Simulation summary

| Compound | Symmetry | Functional | Magnetic moment per formula unit [μB] |
|---|---|---|---|
| AsCaMn₂P | P3m1 | PBEsol | 0.04 |